Calculated properties

1. Na2H2Se (C2/c): DFT-r2SCAN energy above hull 33 meV/atom, cohesive energy 2.60 eV/atom, density 2.57 g/cm³